According to r2SCAN with HSE06 band edges, As on P's site in NaP in P212121 (site 4a at 0.15 0.18 0.12, in the growth that favours it most) has a defect formation enthalpy with the Fermi energy at midgap of 0.03 eV.
At the r2SCAN+rVV10 with HSE06 band edges level, a missing selenium atom in Ge4Se3S in P-1, No. 2 (2i site, fractional coordinates 0.3, 0.3, 0.35, growth regime where this defect forms most readily) (remark: further charges may be stable) shows a defect formation enthalpy with the Fermi energy at midgap of 1.88 eV.
According to r2SCAN with HSE06 band edges, Mg vacancy in Mg2SiO4 in Cmc21 (site 4a at 0 0.36 0.17, in the growth that favours it most) has a defect formation enthalpy with the Fermi energy at midgap of -0.77 eV.
According to r2SCAN with HSE06 band edges, an aluminum-for-silicon substitution in monoclinic Cu2SiS3 in Cc, No. 9 (Δμ at the growth limit of lowest defect ΔHf) has a defect formation enthalpy with the Fermi energy at midgap of -0.04 eV.